Calculated properties

1. hexagonal Mg3Pd (space group P6_3/mmc, hexagonal): r²SCAN unit-cell volume 154.2 Å³, number of formula units Z 2
2. NaPr2OsO6 (space group P21/c): r²SCAN unit cell volume (Z = 2) 264.0 Å³
3. tetragonal cesium tetrabromopalladate (space group I4/mmm, tetragonal): r²SCAN unit-cell volume (14 atoms) 602.5 Å³, volume per atom 43.04 Å³
4. rock-salt LuTe (space group Fm-3m): revTPSS cell volume (8 atoms) 214.2 Å³
5. monoclinic Sc2Rh3Ir3B4 (space group P2/m, monoclinic): r²SCAN unit-cell volume 152.3 Å³, number of atoms in the cell 12
6. trigonal RuRhCoAl3 (space group P3m1, trigonal): GGA-PBEsol cell volume V 75.28 Å³, number of formula units Z 1
7. monoclinic MgZn7O8 (space group Cm, monoclinic): HSE volume of the unit cell 381.4 Å³, number of atoms in the cell 32, volume per atom 11.92 Å³
8. Sr2Lu2O5 (space group Pbam): r²SCAN unit cell volume 535.3 Å³, number of formula units Z 4
9. Nb2Ir2GaAs (space group I-42d): r²SCAN volume of the conventional unit cell (Z = 4) 430.6 Å³
10. cubic LiZrRhSn (space group F-43m, cubic): BEEF-vdW unit cell volume 273.4 Å³, number of atoms in the cell 16
11. tetragonal Ti2Mn3PtC (space group P4/mmm, tetragonal): r²SCAN cell volume 94.64 Å³, number of atoms in the cell 7, volume per atom 13.52 Å³
12. orthorhombic tantalum nickel sulfide (space group Cmcm, orthorhombic): revTPSS unit-cell volume (32 atoms) 727.4 Å³